crystal  symmetry  functional  result
NaGeNbO$_5$  No. 14  r²SCAN  cell volume (Z = 4) 412.2 Å³
Ba4Zn2AsP3  Cm  r²SCAN  cell volume V 584.0 Å³; number of atoms in the cell 20; volume per atom 29.20 Å³
Hf4InSnC2  P-6m2  r²SCAN  unit cell volume 139.6 Å³; number of atoms in the cell 8
Sn$_2$Na$_2$Ge$_2$O$_7$  No. 147  r²SCAN  conventional cell volume (Z = 1) 194.3 Å³; volume per atom 14.95 Å³
GePbCSn  No. 160  PET-OMAD-S (machine-learned potential)  unit cell volume (hexagonal axes) 532.6 Å³; number of formula units Z 6
NiCoRu$_2$  No. 187  PBEsol  unit cell volume 47.77 Å³; number of atoms in the cell 4
CsNaSe  No. 129  PBEsol  conventional cell volume (6 atoms) 220.9 Å³; volume per atom 36.82 Å³
Al$_3$V$_2$  No. 83  r²SCAN  unit cell volume (Z = 2) 142.5 Å³; volume per atom 14.25 Å³
CN2S2Cl2  P2/c  r2SCAN+D4  volume of the conventional unit cell 269.9 Å³; number of formula units Z 2
Ni$_3$Pt$_2$Co  No. 156  r²SCAN  unit cell volume (Z = 1) 75.57 Å³
In3Al5As8  P3m1  PBEsol  unit cell volume 397.0 Å³; number of atoms in the cell 16
NbBr$_5$  No. 12  r2SCAN+rVV10  unit cell volume 734.9 Å³; number of atoms in the cell 24